BaSrSn₄O₆ (Amm2, #38)
functional: SevenNet-l3i5 (machine-learned potential)
volume of the unit cell: 502.6 Å³
number of formula units Z: 2

FePt₂Ni (P4/mmm, #123)
functional: MACE-MPA-0 (machine-learned potential)
volume of the unit cell: 55.12 Å³
number of formula units Z: 1
volume per atom: 13.78 Å³

MgZn₇Te₈ (Pm, #6)
functional: PET-MAD-S 1.6 (machine-learned potential)
volume of the unit cell: 466.0 Å³
number of formula units Z: 1

TiMo₄ (Fmmm, #69)
functional: PBE
volume of the unit cell (20 atoms): 317.2 Å³
volume per atom: 15.86 Å³

potassium formate (Cmcm, #63)
functional: r2SCAN
volume of the unit cell: 273.8 Å³
number of atoms in the cell: 20

Zn₂Al₃As₃Te₂ (Imm2, #44)
functional: r2SCANh
volume of the unit cell: 498.2 Å³
number of formula units Z: 2
volume per atom: 24.91 Å³

Ta₃TiC₄ (Cmmm, #65)
functional: PBEsol
volume of the unit cell (16 atoms): 171.6 Å³

PtGaO₄ (I4₁md, #109)
functional: r2SCAN
volume of the unit cell (Z = 4): 249.8 Å³

TiNb₃CN₃ (R3m, #160)
functional: SevenNet-0 (machine-learned potential)
volume of the unit cell (hexagonal axes, Z = 3): 260.8 Å³

Pb15NbTe24 (P1)
functional: r2SCAN+rVV10
volume of the unit cell: 1351 Å³
number of formula units Z: 1

Zn2Be5Mn3S10 (P3m1)
functional: r2SCAN+rVV10
volume of the unit cell (20 atoms): 342.8 Å³

AgZnPS₄ (I4̄, #82)
functional: r2SCAN
volume of the unit cell (Z = 2): 310.2 Å³